Calculated properties

When Fe(OH)F (R3m) (temperature: 300) is calculated with r²SCAN+rVV10, the four-phonon scattering fraction for heat-carrying modes at room temperature from the Boltzmann transport equation with r2SCAN is 18.1 % and the thermal-conductivity-weighted median phonon mean free path at room temperature from r2SCAN BTE calculations is 12.7 nm.

When CuSi₂O₅ (Pnma) (temperature: 300) is calculated with DFT (r2SCAN), the four-phonon scattering fraction for heat-carrying modes at room temperature from the Boltzmann transport equation with r2SCAN is 20.3 % and the thermal-conductivity-weighted median phonon mean free path at room temperature from r2SCAN BTE calculations is 11.2 nm.